- C₁₆H₁₂FeN₈ (C2/c): r²SCAN+rVV10 enthalpy of formation 0.06 eV/atom
- CsLi₂PuBr₆ (R3): r²SCAN+rVV10 enthalpy of formation -1.85 eV/atom
- TaTe (P-6m2): r²SCAN+rVV10 enthalpy of formation 0.16 eV/atom
- InW₃O₉ (P6mm), no spin: r²SCAN enthalpy of formation -2.16 eV/atom
- LiSc₂CSn (P4/mmm): RPA@r²SCAN enthalpy of formation -0.54 eV/atom
- Ca₃O₂ (P4/nmm): r²SCAN enthalpy of formation -2.54 eV/atom
- Fe₂Be₃B (P6₃/mmc): r²SCAN enthalpy of formation -0.23 eV/atom
- Ag₂PbMgCl₆ (R3): r²SCAN+rVV10 enthalpy of formation -1.33 eV/atom